Simulation summary

## Ge6HgIn14S28 (#1)
r2SCANh results
density: 4.51 g/cm³
energy above competing phases: 84 meV/atom

## ZrOs2Sn (Fm-3m)
r²SCAN results
density: 14.43 g/cm³
mean distance to the nearest neighbour: 2.805 Å
lattice constant a: 6.477 Å
mean distance from the Os site to its 8 nearest neighbours: 2.805 Å

## Si0.61B0.27Al0.12O1.119N0.457 glass
r2SCAN+rVV10 results
remark: a learned potential made the glass
density: 2.378 g/cm³
Young's modulus: 97.175 GPa
mean coordination of the cations: 3.739
mean bond length: 1.623 Å
formation energy: -2.257 eV/atom

## BeS2Zn (#26)
r²SCAN results
density: 3.41 g/cm³
energy above competing phases: 26 meV/atom
cohesive energy: 3.87 eV/atom

## PdSeSr2 (#166)
r²SCAN results
density: 4.901 g/cm³
mean distance to the nearest neighbour: 3.126 Å
lattice constant a: 4.391 Å
lattice constant c: 21.95 Å
mean distance from the Sr site to its 6 nearest neighbours: 3.126 Å

## La2(Te2O4)(SO4)2 (P-1)
r2SCAN+rVV10 results
density: 4.98 g/cm³
energy above competing phases: 42 meV/atom
cohesive energy: 5.12 eV/atom

## (Al2O3)0.482(Y2O3)0.272(SiO2)0.246 glass
r2SCAN+rVV10 results
remark: a learned potential made the glass
density: 3.751 g/cm³
Young's modulus: 115.781 GPa
mean coordination of the cations: 4.996
mean bond length: 1.981 Å
formation energy: -3.400 eV/atom

## CoFe2P6 (#2)
r²SCAN results
density: 5.18 g/cm³
cohesive energy: 4.27 eV/atom

## GeS4 (#1)
r2SCAN+rVV10 results
density: 2.48 g/cm³
energy above competing phases: 17 meV/atom
cohesive energy: 3.50 eV/atom

## InScSe3 (#36)
r2SCAN+rVV10 results
density: 5.16 g/cm³
energy above competing phases: 62 meV/atom
cohesive energy: 4.26 eV/atom

## Al2Co2S5 (#26)
r2SCAN+rVV10 results
density: 3.24 g/cm³
cohesive energy: 4.56 eV/atom

## BaF7LaMn (#33)
r2SCAN+U results
density: 5.31 g/cm³
energy above competing phases: 18 meV/atom

## AuSSb (#29)
r2SCAN+D4 results
density: 7.73 g/cm³
energy above competing phases: 32 meV/atom

## Co5Lu (#191)
r²SCAN results
density: 9.710 g/cm³
mean distance to the nearest neighbour: 2.477 Å
lattice constant a: 4.866 Å
lattice constant c: 3.917 Å
mean distance from the Co site to its first shell of neighbours: 2.418 Å

## pseudobrookite O5Sc2Ti
r²SCAN results
density: 3.62 g/cm³
cohesive energy: 7.02 eV/atom

## CPbTh2 (#166)
r²SCAN results
density: 11.09 g/cm³
energy above competing phases: 8 meV/atom
cohesive energy: 6.08 eV/atom
states at Fermi level: 0.50 per eV per atom

## Li2Si3Sm2 (#63)
r²SCAN results
density: 4.92 g/cm³
energy above competing phases: -15 meV/atom
states at Fermi level: 0.15 per eV per atom

## (ZnO)0.622(SnO2)0.267(Ga2O3)0.111 glass
r2SCAN+rVV10 results
remark: a learned potential made the glass
density: 5.81 g/cm³

## amorphous As30Se70
r2SCAN+rVV10 results
remark: a learned potential made the glass
density: 4.37 g/cm³

## KSe6Zr5 (#187)
GGA-PBEsol results
density: 6.44 g/cm³
energy above competing phases: 19 meV/atom
states at Fermi level: 0.38 per eV per atom

## NaO12Pb2V3Zn2 (#142)
r2SCAN+U results
density: 5.89 g/cm³
energy above competing phases: -10 meV/atom

## SeTe4Zn5 (#156)
r2SCAN+rVV10 results
density: 5.64 g/cm³
energy above competing phases: 23 meV/atom
cohesive energy: 2.68 eV/atom

## BaSc2Te4 (#62)
r²SCAN results
density: 5.39 g/cm³
energy above competing phases: -23 meV/atom
cohesive energy: 4.39 eV/atom

## Mn4Ti5W (#123)
r²SCAN results
density: 7.06 g/cm³

## RhSbSe3 (#62)
vdW-DF3-opt2 results
density: 6.80 g/cm³
energy above competing phases: 26 meV/atom

## Ir3Ni (#221)
r²SCAN results
density: 19.48 g/cm³
energy above competing phases: 80 meV/atom
cohesive energy: 6.44 eV/atom
states at Fermi level: 0.90 per eV per atom

## HfTe8Ti2Zr (#10), SL with (m, n) = (2, 2)
r2SCAN+D3(BJ) results
density: 6.677 g/cm³
mean distance to the nearest neighbour: 2.802 Å
lattice constant a: 6.725 Å
lattice constant b: 3.884 Å
lattice constant c: 26.40 Å
β of the conventional cell: 90.06 °

## Mg4SSe2Te (#121)
r²SCAN results
density: 3.19 g/cm³
energy above competing phases: 27 meV/atom
cohesive energy: 3.53 eV/atom

## O5Pb2W (#14)
r2SCAN+rVV10 results
density: 8.36 g/cm³
energy above competing phases: 24 meV/atom
cohesive energy: 5.49 eV/atom

## Sr2CuO3 (distrontium copper trioxide) (#71)
r2SCAN+U results
density: 5.47 g/cm³
energy above competing phases: -30 meV/atom

## InNNb3 (#63)
r²SCAN results
density: 8.45 g/cm³
energy above competing phases: 111 meV/atom
cohesive energy: 5.86 eV/atom
states at Fermi level: 0.63 per eV per atom

## Ge7Lu6Ni16 (#225)
r²SCAN results
density: 10.28 g/cm³
energy above competing phases: 14 meV/atom
cohesive energy: 4.95 eV/atom
states at Fermi level: 0.67 per eV per atom